First-principles data

Task: estimate the DFT-PBEsol result for Ti2CuAs4 (P-4m2).
Answer: cell volume 114.8 Å³, number of formula units Z 1 and volume per atom 16.40 Å³

Q: What does DFT (r2SCAN) give for LaMgNiIn3 (Pmma)?
A: The cell volume is 266.4 Å³ and the number of formula units Z is 2.

Task: estimate the PET-OMat-S (machine-learned potential) result for Cd6S3Se2Te (R3m).
Answer: cell volume (hexagonal axes, 36 atoms) 1043 Å³

Task: estimate the rev-vdW-DF2 result for ordered In0.5Ga0.5S (R3m).
Answer: cell volume (hexagonal axes) 289.1 Å³ and number of atoms in the cell 12